First-principles data

* 2H-aluminum nitride: optB88-vdW conventional cell volume 43.00 Å³, number of formula units Z 2
* Au<sub>4</sub>Ag<sub>2</sub>Cd<sub>3</sub> (C2/m, no. 12): HISS conventional cell volume 330.0 Å³, number of atoms in the cell 18, volume per atom 18.33 Å³
* Au6LiAgZn4 (I4/mmm): GGA-PBEsol conventional cell volume 372.3 Å³, number of atoms in the cell 24
* Y2AsO4(N3) (P-1): r2SCAN+rVV10 conventional cell volume 289.6 Å³, number of atoms in the cell 20
* 1T-vanadium diselenide: SCAN conventional cell volume 63.72 Å³, number of formula units Z 1, volume per atom 21.24 Å³
* Ge<sub>3</sub>SnC<sub>4</sub> (Pm, no. 6): r²SCAN conventional cell volume 113.4 Å³, number of atoms in the cell 8, volume per atom 14.17 Å³
* HgPbMg2Te4 (C2/m): r²SCAN conventional cell volume (16 atoms) 464.9 Å³
* LuHf<sub>2</sub>TaO<sub>8</sub> (P1, no. 1): r²SCAN conventional cell volume (12 atoms) 138.7 Å³